When orthorhombic NiPtFe4 (Cmmm, No. 65) is calculated with PBEsol (remark: another spin order may be lower), the net moment is 11.06 μB/formula unit.
When monoclinic InFeBi2O6 (Pc, No. 7) is calculated with r²SCAN+U, the net moment is 0.00 μB/formula unit.
When monoclinic VPbCs2I6 (P21/c, No. 14) is calculated with PBE, the net moment is 3.0 μB/formula unit.
When hexagonal VZr2C (P63/mmc, No. 194) is calculated with PBE (remark: another spin order may be lower), the net moment is 1.13 μB/formula unit.
We ran RPBE on cubic Ni3Nb (Pm-3m, No. 221) (remark: another spin order may be lower) and found that its net moment is 0.68 μB/formula unit.
We ran r2SCAN on Li2BeOF2 (R3m) and found that its net moment is 0.00 μB/formula unit.
When CaFe4O7 (C2/c) is calculated with r2SCAN, the net moment is 0.00 μB/formula unit.
We ran AM05+SOC on D03 Fe3Ga (Fm-3m) (remark: doubtful) and found that its net moment is 5.92 μB/formula unit.
When TaOsAgO6 (P312) is calculated with PBEsol (remark: another spin order may be lower), the net moment is 1.81 μB/formula unit.
When SrIrRhO6 (P-31m) is calculated with r2SCAN (remark: another spin order may be lower), the net moment is 1.30 μB/formula unit.
When post-aragonite SrCO3 is calculated with HSE06, the net moment is 0.00 μB/formula unit.
When Zn2AsN3 (Cmc21) is calculated with r2SCAN, the net moment is 0.00 μB/formula unit.
We ran r²SCAN+rVV10 on orthorhombic BiAgPd3Ni3 (Amm2, No. 38) (remark: another spin order may be lower) and found that its net moment is 1.48 μB/formula unit.
When hexagonal OsMo6W2C9 (P-62m, No. 189) is calculated with r2SCAN, the net moment is 0.00 μB/formula unit.
When orthorhombic NbTi3O8 (Cmmm, No. 65) is calculated with r2SCAN (remark: another spin order may be lower), the net moment is 1.00 μB/formula unit.
When monoclinic CrMn2SbS6 (Cm, No. 8) is calculated with r²SCAN+U+rVV10, the net moment is 11.0 μB/formula unit.